[optB88-vdW] Mn2CoMoO6 [R3] (remark: doubtful; other calculations of this phase find no net moment): magnetic moment per formula unit = 5.03 μB
[r2SCAN meta-GGA] Ti3SiC [Cmcm]: magnetic moment per formula unit = 0.00 μB
[r2SCAN meta-GGA] AlSn5Co6 [Cmmm, orthorhombic] (remark: another spin order may be lower): magnetic moment per formula unit = 5.35 μB
[DFT (PBE)] CuNi4La [P-6m2, hexagonal] (remark: doubtful: the run may have ended in a false, metastable or unconverged electronic or spin state): magnetic moment per formula unit = 0.08 μB
[r2SCAN+U] ThFeI5Cl [P1, triclinic] (remark: the magnetic order is undecided): magnetic moment per formula unit = 4.0 μB
[r2SCAN meta-GGA] Rh3Zr2Hf [Immm, orthorhombic]: magnetic moment per formula unit = 0.00 μB
[DFT (PBE)] L12 Ni3Mn [Pm-3m, cubic]: magnetic moment per formula unit = 4.58 μB
[r2SCAN meta-GGA] Ta3Zr3N [Fd-3m, cubic]: magnetic moment per formula unit = 0.00 μB
[r2SCAN meta-GGA] Al2Y11Ge8 [I4/mmm, tetragonal]: magnetic moment per formula unit = 0.00 μB
[r2SCAN meta-GGA] AgMg8 [I4/mmm, tetragonal]: magnetic moment per formula unit = 0.00 μB
[r2SCAN+rVV10] Ti6ScCl16 [P-3m1, trigonal] (remark: the magnetic order is undecided): magnetic moment per formula unit = 1.00 μB
[DD-r2SCANH] Ba3Ti2MnO9 [P-3m1] (remark: other calculations of this phase find no net moment): magnetic moment per formula unit = 3.0 μB